Computed values

SrCu4BiP2 [P4/mmm] by r2SCAN meta-GGA => resistivity times mean free path along worst axis 25.8 ×10⁻¹⁶ Ω m²
Ni-Pt-Au compound Ni₃Pt₂Au [P4/mmm] by r2SCAN meta-GGA => resistivity times mean free path along worst axis 9.84 ×10⁻¹⁶ Ω m², spin polarisation of current 42 %
Y-Co-Zn compound Y₆CoZn [I4/mmm] by r2SCAN meta-GGA => resistivity times mean free path along worst axis 56.1 ×10⁻¹⁶ Ω m²
HfZrSnC [P-3m1] by r2SCAN meta-GGA => resistivity times mean free path along worst axis 25.8 ×10⁻¹⁶ Ω m²
Mg-Ru-Ga compound MgRu₂Ga₂ [P4/mbm] by r2SCAN meta-GGA => resistivity times mean free path along worst axis 55.1 ×10⁻¹⁶ Ω m²
Ca-Y-Pt compound CaY₂Pt₉ [R3̄m] by r2SCAN meta-GGA => resistivity times mean free path along worst axis 20.0 ×10⁻¹⁶ Ω m²
YIrAl [Pbcm] by r2SCAN meta-GGA => resistivity times mean free path along worst axis 43.1 ×10⁻¹⁶ Ω m²
yttrium iridium zinc germanide Y₂Ir₃ZnGe₄ [P4̄m2] by r2SCAN meta-GGA => resistivity times mean free path along worst axis 42.2 ×10⁻¹⁶ Ω m²